Task: estimate the r2SCAN result for Ba8Pt4Ag [Cm, #8].
Answer: PDOS(E_F) of barium 5d orbitals per eV per atom of Ba 0.42, PDOS(E_F) of platinum 5d orbitals per eV per atom of Pt 0.031 and PDOS(E_F) of silver 4d orbitals per eV per atom of Ag 0.009

Q: What does r2SCAN give for Tm5Si2Sb2 [Cmce]?
A: The PDOS(E_F) of thulium 5d orbitals per eV per atom of Tm is 0.90, the PDOS(E_F) of silicon 3p orbitals per eV per atom of Si is 0.091, the PDOS(E_F) of antimony 5s orbitals per eV per atom of Sb is 0.009 and the PDOS(E_F) of antimony 5p orbitals per eV per atom of Sb is 0.064.

Q: What does r2SCAN+rVV10 give for Ca6Bi2NS [Fm-3m, #225]?
A: The PDOS(E_F) of calcium 3d orbitals per eV per atom of Ca is 0.43, the PDOS(E_F) of bismuth 6s orbitals per eV per atom of Bi is 0.061, the PDOS(E_F) of bismuth 6p orbitals per eV per atom of Bi is 0.034, the PDOS(E_F) of nitrogen 2p orbitals per eV per atom of N is 0.008 and the PDOS(E_F) of sulfur 3p orbitals per eV per atom of S is 0.007.

Task: estimate the r2SCAN result for Sr4CaAl9 [R-3m, #166].
Answer: PDOS(E_F) of strontium 4d orbitals per eV per atom of Sr 0.47, PDOS(E_F) of calcium 3d orbitals per eV per atom of Ca 0.31 and PDOS(E_F) of aluminum 3p orbitals per eV per atom of Al 0.35

Q: What does r2SCAN give for TiRhPtAl [I-4m2, #119]?
A: The PDOS(E_F) of titanium 3d orbitals per eV per atom of Ti is 0.36, the PDOS(E_F) of rhodium 4d orbitals per eV per atom of Rh is 0.22, the PDOS(E_F) of platinum 5d orbitals per eV per atom of Pt is 0.14 and the PDOS(E_F) of aluminum 3p orbitals per eV per atom of Al is 0.11.

Q: What does r2SCAN give for Ti3Rh2Si3 [Cmcm]?
A: The PDOS(E_F) of titanium 3d orbitals per eV per atom of Ti is 1.19, the PDOS(E_F) of rhodium 4d orbitals per eV per atom of Rh is 0.46 and the PDOS(E_F) of silicon 3p orbitals per eV per atom of Si is 0.16.

Task: estimate the r2SCAN result for Mg2Pt3Zn2 [C2/m, #12].
Answer: PDOS(E_F) of platinum 5d orbitals per eV per atom of Pt 0.17 and PDOS(E_F) of zinc 3d orbitals per eV per atom of Zn 0.009

Q: What does r2SCAN give for Pt2InGe [Pbcm, #57]?
A: The PDOS(E_F) of platinum 5d orbitals per eV per atom of Pt is 0.21, the PDOS(E_F) of indium 5s orbitals per eV per atom of In is 0.087, the PDOS(E_F) of indium 5p orbitals per eV per atom of In is 0.31, the PDOS(E_F) of germanium 4s orbitals per eV per atom of Ge is 0.068 and the PDOS(E_F) of germanium 4p orbitals per eV per atom of Ge is 0.36.

Q: What does r2SCAN+rVV10 give for K2InSb [Pbcm]?
A: The PDOS(E_F) of indium 5s orbitals per eV per atom of In is 0.048, the PDOS(E_F) of indium 5p orbitals per eV per atom of In is 0.074, the PDOS(E_F) of antimony 5s orbitals per eV per atom of Sb is 0.001 and the PDOS(E_F) of antimony 5p orbitals per eV per atom of Sb is 0.11.

Q: What does r2SCAN give for BaLa2Ta2N6 [I4/mmm, #139]?
A: The PDOS(E_F) of barium 5d orbitals per eV per atom of Ba is 0.093, the PDOS(E_F) of lanthanum 5d orbitals per eV per atom of La is 0.013, the PDOS(E_F) of lanthanum 4f orbitals per eV per atom of La is 0.007, the PDOS(E_F) of tantalum 5d orbitals per eV per atom of Ta is 0.012 and the PDOS(E_F) of nitrogen 2p orbitals per eV per atom of N is 0.040.

Task: estimate the r2SCAN result for CrFeNi2 [P4/mmm, #123].
Answer: PDOS(E_F) of chromium 3d orbitals per eV per atom of Cr 0.63, PDOS(E_F) of iron 3d orbitals per eV per atom of Fe 0.52 and PDOS(E_F) of nickel 3d orbitals per eV per atom of Ni 0.42

Q: What does r2SCAN+rVV10 give for La3Rh3Bi4 [I-43d, #220]?
A: The PDOS(E_F) of lanthanum 5d orbitals per eV per atom of La is 0.60, the PDOS(E_F) of lanthanum 4f orbitals per eV per atom of La is 0.091, the PDOS(E_F) of rhodium 4d orbitals per eV per atom of Rh is 0.77, the PDOS(E_F) of bismuth 6s orbitals per eV per atom of Bi is 0.020 and the PDOS(E_F) of bismuth 6p orbitals per eV per atom of Bi is 0.62.